Simulation summary

r2SCAN gives SrIr₄Sn₆ (#121) a bulk modulus of 128 GPa.
r2SCAN gives ZrReSi (#189) a bulk modulus of 221 GPa.